r2SCAN+rVV10 shifted to the HSE06 gap run on Ba2InBiO [P2_1/m] finished: calculated onset above band gap = 0.18 eV, onset of direct absorption at 10 per μm = 1.47 eV, direct absorption at 589 nm = 28 per μm, efficiency of an ideal solar cell 0.5 μm thick by direct absorption = 9.7 %
r2SCAN+rVV10 shifted to the HSE06 gap run on herzenbergite (SnS) finished: calculated onset above band gap = 0.74 eV, onset of direct absorption at 10 per μm = 2.07 eV, direct absorption at 589 nm = 10 per μm, efficiency of an ideal solar cell 0.5 μm thick by direct absorption = 11.2 %
r2SCAN+rVV10 shifted to the HSE06 gap run on Ba2CdPuS5 [Cmc21] finished: calculated onset above band gap = 0.13 eV, onset of direct absorption at 10 per μm = 2.67 eV, direct absorption at 589 nm = 9.0 per μm, efficiency of an ideal solar cell 0.5 μm thick by direct absorption = 27.0 %
r2SCAN shifted to the HSE06 gap run on Pr2WN4 [Fddd] (remark: 4f levels left out) finished: calculated onset above band gap = 0.40 eV, onset of direct absorption at 10 per μm = 3.47 eV, direct absorption at 589 nm = 0.00 per μm, efficiency of an ideal solar cell 0.5 μm thick by direct absorption = 10.0 %